Task: estimate the PBE0 result for ScLuF6 (space group No. 225).
Answer: net moment 0.00 μB/formula unit